AgTeBr4 (space group #66); r2SCAN+rVV10; reflectance (450 nm): 30 %; reflectance (550 nm): 40 %; reflectance (633 nm): 50 %; reflectance (650 nm): 52 %
AgNiLa2 (space group #11); r2SCAN meta-GGA; reflectance (450 nm): 52 %; reflectance (550 nm): 57 %; reflectance (633 nm): 58 %; reflectance (650 nm): 58 %
Ga4Pd7Ca3 (space group #12); r2SCAN meta-GGA; reflectance (450 nm): 53 %; reflectance (550 nm): 56 %; reflectance (633 nm): 59 %; reflectance (650 nm): 60 %
Pd2RuSc3 (space group #123); r2SCAN meta-GGA; reflectance (450 nm): 38 %; reflectance (550 nm): 41 %; reflectance (633 nm): 53 %; reflectance (650 nm): 55 %
Ag8Ca3 (space group #12); r2SCAN meta-GGA; reflectance (450 nm): 72 %; reflectance (550 nm): 75 %; reflectance (633 nm): 73 %; reflectance (650 nm): 73 %
LiMgCd6 (space group P-6m2); r2SCAN meta-GGA; reflectance (450 nm): 84 %; reflectance (550 nm): 81 %; reflectance (633 nm): 83 %; reflectance (650 nm): 84 %
Y2Ni3RhGa4 (space group P-4m2); r2SCAN meta-GGA; reflectance (450 nm): 52 %; reflectance (550 nm): 56 %; reflectance (633 nm): 60 %; reflectance (650 nm): 60 %
Al4Y5Ca (space group #123); r2SCAN meta-GGA; reflectance (450 nm): 57 %; reflectance (550 nm): 59 %; reflectance (633 nm): 59 %; reflectance (650 nm): 60 %
Ca2Au3Sn (space group Pmm2); r2SCAN meta-GGA; reflectance (450 nm): 52 %; reflectance (550 nm): 47 %; reflectance (633 nm): 47 %; reflectance (650 nm): 48 %
InIrSm (space group #189); r2SCAN meta-GGA; reflectance (450 nm): 53 %; reflectance (550 nm): 47 %; reflectance (633 nm): 48 %; reflectance (650 nm): 50 %
Mo4WV (space group #65); r2SCAN meta-GGA; reflectance (450 nm): 57 %; reflectance (550 nm): 57 %; reflectance (633 nm): 59 %; reflectance (650 nm): 59 %
Al2VTa (space group #123); r2SCAN meta-GGA; reflectance (450 nm): 49 %; reflectance (550 nm): 54 %; reflectance (633 nm): 60 %; reflectance (650 nm): 62 %
PbInBa2P (space group #11); r2SCAN+rVV10; reflectance (450 nm): 36 %; reflectance (550 nm): 38 %; reflectance (633 nm): 42 %; reflectance (650 nm): 42 %
IrRuCaAs2 (space group #119); r2SCAN meta-GGA; reflectance (450 nm): 45 %; reflectance (550 nm): 45 %; reflectance (633 nm): 48 %; reflectance (650 nm): 49 %
Zn2LaAs2 (space group #164); r2SCAN meta-GGA; reflectance (450 nm): 44 %; reflectance (550 nm): 41 %; reflectance (633 nm): 39 %; reflectance (650 nm): 36 %
Pd5Sr2As2 (space group #123); r2SCAN meta-GGA; reflectance (450 nm): 45 %; reflectance (550 nm): 43 %; reflectance (633 nm): 41 %; reflectance (650 nm): 43 %
MgSrGe (space group #189); r2SCAN meta-GGA; reflectance (450 nm): 54 %; reflectance (550 nm): 57 %; reflectance (633 nm): 60 %; reflectance (650 nm): 61 %
NiLaCa2Ba (space group #123); r2SCAN meta-GGA; reflectance (450 nm): 53 %; reflectance (550 nm): 57 %; reflectance (633 nm): 54 %; reflectance (650 nm): 53 %
Ga2SrGe (space group #62); r2SCAN meta-GGA; reflectance (450 nm): 53 %; reflectance (550 nm): 58 %; reflectance (633 nm): 59 %; reflectance (650 nm): 60 %
Zn4Au3PdCa2 (space group #115); r2SCAN meta-GGA; reflectance (450 nm): 64 %; reflectance (550 nm): 71 %; reflectance (633 nm): 71 %; reflectance (650 nm): 72 %
ZnPtPd2 (space group #123); r2SCAN meta-GGA; reflectance (450 nm): 61 %; reflectance (550 nm): 64 %; reflectance (633 nm): 65 %; reflectance (650 nm): 65 %
RhTa4Si (space group #124); r2SCAN meta-GGA; reflectance (450 nm): 54 %; reflectance (550 nm): 52 %; reflectance (633 nm): 54 %; reflectance (650 nm): 55 %
AlZnCuSr (space group #160); r2SCAN meta-GGA; reflectance (450 nm): 44 %; reflectance (550 nm): 51 %; reflectance (633 nm): 57 %; reflectance (650 nm): 60 %
FeTi2Zr (space group #123); r2SCAN meta-GGA; reflectance (450 nm): 54 %; reflectance (550 nm): 57 %; reflectance (633 nm): 57 %; reflectance (650 nm): 58 %
SnTa2Hf (space group #11); r2SCAN meta-GGA; reflectance (450 nm): 47 %; reflectance (550 nm): 51 %; reflectance (633 nm): 52 %; reflectance (650 nm): 53 %
Pt5AgAs (space group P4/mmm); r2SCAN meta-GGA; reflectance (450 nm): 57 %; reflectance (550 nm): 66 %; reflectance (633 nm): 70 %; reflectance (650 nm): 71 %
β-AlLuB4; r2SCAN meta-GGA; reflectance (450 nm): 45 %; reflectance (550 nm): 45 %; reflectance (633 nm): 51 %; reflectance (650 nm): 52 %
InCuSc2 (space group #123); r2SCAN meta-GGA; reflectance (450 nm): 44 %; reflectance (550 nm): 48 %; reflectance (633 nm): 49 %; reflectance (650 nm): 49 %
Fe4Zn5 (space group I4/mmm); r2SCAN meta-GGA; reflectance (450 nm): 50 %; reflectance (550 nm): 57 %; reflectance (633 nm): 57 %; reflectance (650 nm): 58 %
hexagonal nickel(II) telluride; r2SCAN meta-GGA; reflectance (450 nm): 42 %; reflectance (550 nm): 56 %; reflectance (633 nm): 67 %; reflectance (650 nm): 68 %
Al3Er2Ge4 (space group #64); r2SCAN meta-GGA; reflectance (450 nm): 62 %; reflectance (550 nm): 63 %; reflectance (633 nm): 63 %; reflectance (650 nm): 63 %
ZnMo4GeC2 (space group #187); r2SCAN meta-GGA; reflectance (450 nm): 51 %; reflectance (550 nm): 52 %; reflectance (633 nm): 54 %; reflectance (650 nm): 55 %